Formula & Space group & Functional & Result \\
\hline
MoPt$_{2}$Ag & P4/mmm & HSE06 & conventional cell volume (Z = 1) 62.35 Å³ \\
Ba$_{3}$P$_{4}$ & Fdd2 & r2SCAN+rVV10 & unit cell volume (56 atoms) 1670 Å³; volume per atom 29.82 Å³ \\
LaRh & P2$_{1}$/m & r2SCAN & unit cell volume (Z = 2) 94.45 Å³; volume per atom 23.61 Å³ \\
Cu$_{2}$ZnBr$_{4}$ & I$\bar{4}$2m & SCAN+rVV10 & unit cell volume (14 atoms) 342.3 Å³ \\
Rb$_{2}$PdC$_{2}$ & P$\bar{3}$m1 & AM05 & unit cell volume (Z = 1) 132.5 Å³ \\
C$_{4}$S$_{6}$ & P2$_{1}$/c & r2SCAN+D4 & volume of the unit cell 754.1 Å³; number of formula units Z 4 \\
Eu$_{2}$HfO$_{4}$ & Cmce & r2SCAN & unit cell volume 418.0 Å³; number of atoms in the cell 28 \\
CoCrO4 & Cmcm & PET-OMat-S (machine-learned potential) & unit-cell volume 297.4 Å³; number of formula units Z 4 \\
Ca$_{2}$PbCl$_{6}$ & P$\bar{3}$1m & vdW-DF-cx & unit cell volume (Z = 1) 258.7 Å³ \\
Sr2PdO4 & Cmmm & LDA & unit cell volume 222.6 Å³; number of atoms in the cell 14 \\
KCeS2 & R-3m & r2SCAN & volume of the unit cell (hexagonal axes, 12 atoms) 341.6 Å³ \\
MgCd$_{2}$HgTe$_{4}$ & Amm2 & LDA & unit cell volume 536.6 Å³; number of formula units Z 2 \\
ZnSc$_{4}$P$_{4}$S & R3m & PBEsol & unit cell volume (hexagonal axes) 723.7 Å³; number of formula units Z 3 \\
Ca3NAs & Pm-3m & PBE & unit cell volume (5 atoms) 108.5 Å³; volume per atom 21.71 Å³ \\
Ti$_{2}$NbIn & P4/mmm & r2SCAN & unit cell volume 73.22 Å³; number of atoms in the cell 4; volume per atom 18.30 Å³ \\
SrCa$_{3}$N & R3m & r2SCAN & unit cell volume (hexagonal axes) 480.7 Å³; number of formula units Z 3 \\
PtSi$_{2}$ & Pnnm & PBEsol & cell volume (6 atoms) 94.53 Å³; volume per atom 15.75 Å³ \\
CeNCl & P4/nmm & r2SCAN & cell volume 109.0 Å³; number of atoms in the cell 6 \\
Hf4Ni4BiSb3 & P21/m & r2SCAN+D3(BJ) & cell volume V 498.5 Å³; number of atoms in the cell 24 \\
full-Heusler ScAu$_{2}$Al & - & LDA & unit cell volume (Z = 4) 269.1 Å³ \\
Ba$_{2}$Pd$_{4}$InSn & P$\bar{3}$m1 & r2SCAN & cell volume 208.1 Å³; number of atoms in the cell 8 \\
titanite-type CaSi$_{2}$O$_{5}$ & C2/c & PBEsol & volume of the unit cell 321.8 Å³; number of formula units Z 4 \\
dicesium telluride (Cs$_{2}$Te) & Fdd2 & LDA & unit cell volume (Z = 8) 1178 Å³; volume per atom 49.07 Å³ \\
ZrVAg & P4/nmm & SG4 & unit cell volume 103.8 Å³; number of formula units Z 2; volume per atom 17.30 Å³ \\
rhombohedral Bi2Te3 & R-3m & rev-vdW-DF2 & unit cell volume (hexagonal axes) 527.8 Å³; number of atoms in the cell 15 \\
CsRbTe$_{2}$ & Pmc2$_{1}$ & r2SCAN & unit cell volume 347.5 Å³; number of formula units Z 2; volume per atom 43.44 Å³ \\
Pd$_{3}$MnS$_{4}$ & P4$_{2}$/m & MACE-MPA-0 (machine-learned potential) & unit cell volume 291.8 Å³; number of formula units Z 2 \\
silicon(IV) oxide (SiO$_{2}$) & Ama2 & PBEsol & unit cell volume (Z = 8) 368.0 Å³ \\
Y$_{3}$Pd$_{2}$ & R$\bar{3}$ & r2SCAN & unit-cell volume (hexagonal axes) 1103 Å³; number of formula units Z 9 \\
ordered Ge$_{0.5}$Si$_{0.5}$O$_{2}$ & C222$_{1}$ & LDA & cell volume 316.9 Å³; number of atoms in the cell 24; volume per atom 13.21 Å³ \\
CsAu$_{4}$InS$_{4}$ & P$\bar{4}$2$_{1}$c & r2SCAN+rVV10 & volume of the unit cell (20 atoms) 563.8 Å³; volume per atom 28.19 Å³ \\
ScRh2Ag & P4/mmm & r2SCAN+rVV10 & cell volume V 61.82 Å³; number of atoms in the cell 4 \\